Q: What does r2SCAN+DMFT at 600 K give for MgV2Se3 (space group P63/mmc)?
A: The DMFT fractional weight of one magnetic ion species in the states at the poorer gap edge is 86 %.

Task: estimate the r2SCAN+DMFT at 600 K result for Al₃NiO₅ (space group Pmmm) (double counting: following, bands: r2scan, kelvin: 600).
Answer: DMFT fractional weight of one magnetic ion species in the states at the poorer gap edge 86 %